Calculated properties

PW91 run on LaBa₂SbO₆ (C2/m, monoclinic) finished: cell volume V (20 atoms) = 335.0 Å³
r²SCAN run on rock-salt ZrN (Fm-3m) finished: unit cell volume (8 atoms) = 96.55 Å³
r²SCAN+rVV10 run on Mg₂Cs₂SiSe (Pmma, orthorhombic) finished: cell volume V = 375.5 Å³, number of atoms in the cell = 12
HSE run on Cs₃TlTe₂O₆ (P-3, trigonal) finished: volume of the unit cell (12 atoms) = 314.0 Å³, volume per atom = 26.17 Å³
r²SCAN run on Sn₂Ni₂Sb (P2₁/m, monoclinic) finished: volume of the conventional unit cell (Z = 2) = 188.3 Å³
r²SCAN+D3(BJ) run on Laves phase Bi₂Rb finished: cell volume = 876.2 Å³, number of formula units Z = 8, volume per atom = 36.51 Å³
r²SCAN run on Mn₆HfGe₆ (P6/mmm, hexagonal) finished: unit-cell volume = 182.5 Å³, number of formula units Z = 1
rev-vdW-DF2 run on tin monoselenide (P3m1, trigonal) finished: unit cell volume (2 atoms) = 59.60 Å³
PET-OMAD-S+D3(BJ) (machine-learned potential) run on Al2NP (P3m1) finished: unit-cell volume = 116.5 Å³, number of formula units Z = 2, volume per atom = 14.57 Å³
GGA-PBEsol run on Al₄ZrTi (F-43m, cubic) finished: cell volume = 397.9 Å³, number of atoms in the cell = 24, volume per atom = 16.58 Å³
GGA-PBEsol run on CaMgRh4O8 (F-43m) finished: unit cell volume (Z = 4) = 667.6 Å³
MS-B86bl run on Ag₅MgP (P4/mmm, tetragonal) finished: unit cell volume (Z = 1) = 125.3 Å³
r²SCAN run on In₄CuPd₅ (P4/mmm, tetragonal) finished: volume of the unit cell (Z = 1) = 166.3 Å³
LDA run on VPdAl2 (P4/mmm) finished: unit cell volume = 54.62 Å³, number of formula units Z = 1
HSEsol run on thallium(I) fluoride-II finished: cell volume V = 172.2 Å³, number of atoms in the cell = 8
r²SCAN run on Nb₂TaBa₂RbO₁₀ (Cmcm, orthorhombic) finished: unit-cell volume (64 atoms) = 1016 Å³, volume per atom = 15.88 Å³
BEEF-vdW run on FeCo₂Si (P4/mmm, tetragonal) finished: unit cell volume = 44.18 Å³, number of formula units Z = 1
r²SCAN run on LiRh2Sb (P63/mmc) finished: cell volume = 126.1 Å³, number of atoms in the cell = 8, volume per atom = 15.76 Å³
r²SCAN run on Ni₄MnY (F-43m, cubic) finished: volume of the conventional unit cell = 326.6 Å³, number of atoms in the cell = 24
HSE run on TaHfCSb (P6₃mc, hexagonal) finished: unit cell volume (Z = 2) = 131.3 Å³
r²SCAN run on dolomite-type barium titanium borate finished: volume of the conventional unit cell (hexagonal axes, Z = 3) = 360.9 Å³
BEEF-vdW run on PbInNb (Cmcm, orthorhombic) finished: unit-cell volume = 273.8 Å³, number of atoms in the cell = 12
PBE+U run on Cs2Na4Ni2O5 (P42/mnm) finished: volume of the unit cell (Z = 2) = 452.9 Å³
GGA-PBEsol run on Ca4CdPb2 (R-3m) finished: volume of the unit cell (hexagonal axes, Z = 3) = 654.3 Å³, volume per atom = 31.16 Å³